Calculated properties

CuTiO₃ [#2] / r2SCAN shifted to the HSE06 gap / zero-frequency electronic refractive index 2.25 / clamped-ion dielectric permittivity ε(∞) 5.05 / n(589 nm) 2.33 / optical birefringence (λ → ∞) 0.265 / double refraction for 589 nm light 0.302 / constringence 20
BaBi2F12 [P1] / r2SCAN+rVV10 shifted to the HSE06 gap / zero-frequency electronic refractive index 1.58 / clamped-ion dielectric permittivity ε(∞) 2.51 / n(589 nm) 1.61 / optical birefringence (λ → ∞) 0.033 / double refraction for 589 nm light 0.036 / constringence 37